Compound  Space group  Functional  Lanthanum 5d density of states at the Fermi energy per eV per lanthanum atom  Lanthanum 4f density of states at the Fermi energy per eV per lanthanum atom  Gold 5d density of states at the Fermi energy per eV per gold atom  Tellurium 5s density of states at the Fermi energy per eV per tellurium atom  Tellurium 5p density of states at the Fermi energy per eV per tellurium atom
AuLa2Te  Cmcm  r2SCAN+rVV10  0.95  0.14  0.071  0.009  0.11